Calculated properties

According to r2SCAN, SrW3 (P-3m1) has a unit cell volume of 2162 Å³, a number of atoms in the cell of 80 and a volume per atom of 27.03 Å³.

At the AM05 level, AsCuSe2 (P-4m2) (remark: doubtful: it relaxed to a cell whose proportions differ from the given one's by over 8%) shows a unit cell volume of 98.12 Å³ and a number of atoms in the cell of 4.